Calculated properties

ordered NaIn0.5Al0.5Se2 [I-4] by AM05 (remark: doubtful: it includes the strain energy of another functional's geometry) → ΔHf -0.88 eV per atom
La3CrWO6S3 [P63/m] by r2SCAN and HSE06 → largest ωLO among the polar modes 642 cm-1
Cs2HoNp3O12 [R-3m] by hybrid DFT (HSE06) (remark: 4f levels left out) → computed energy gap for one spin direction 3.44 eV
Th3S3H3IBr2 [Cm] by rVV10 (remark: without LO-TO splitting) → highest-frequency Γ mode without LO–TO splitting 1134 cm-1
Li3PuS4 [P2/c] by DFT (r2SCAN) → Pu-projected spin moment magnitude from a calculation with spin-orbit coupling 3.20 μ_B
Ba2Sn3Ge [Pmm2] by DFT (r2SCAN) → electronic DOS at the Fermi energy 0.44 per eV per atom
Pb5S2Br6 [C2/m] by r2SCAN+rVV10 → ⟨q_Bader⟩(Pb) 1.14 e, ⟨q_Bader⟩(S) -0.93 e, ⟨q_Bader⟩(Br) -0.64 e
HoIr [Pm-3m] by rVV10 → ΔHf -0.89 eV per atom; vs measured: formation enthalpy -161 kJ/mol (298 K, high temperature calorimetry)